According to r2SCAN, Au3Ca2Ge4Rh in P-4m2 has a rhodium 4d occupation number per atom of 8.5, a Rh 4d-band center vs. EF (occupied states) of -2.53 eV, a gold 5d occupation number per atom of 9.6, an Au 5d-band center vs. EF (occupied states) of -5.51 eV, a germanium 4s occupation number per atom of 1.6 and a Ge 4s-band center vs. EF (occupied states) of -8.82 eV.

At the r2SCAN level, Cu2SSe3SnZn in P1 shows a copper 3d occupation number per atom of 9.8, an occupied Cu 3d band center relative to the valence band maximum of -1.91 eV, a zinc 3d occupation number per atom of 10, an occupied Zn 3d band center relative to the valence band maximum of -7.39 eV, a tin 5s occupation number per atom of 1.3 and an occupied Sn 5s band center relative to the valence band maximum of -8.70 eV.

According to r2SCAN+rVV10, C26H18Cl6N2O2 in P-1 has a nitrogen 2p occupation number per atom of 3.6, an occupied N 2p band center relative to the valence band maximum of -4.36 eV, a chlorine 3p occupation number per atom of 5.1 and an occupied Cl 3p band center relative to the valence band maximum of -4.11 eV.

According to r2SCAN, PPtSr in P2_13 has a platinum 5d occupation number per atom of 9.1, a Pt 5d-band center vs. EF (occupied states) of -3.94 eV, a phosphorus 3p occupation number per atom of 4.1 and a P 3p-band center vs. EF (occupied states) of -4.05 eV.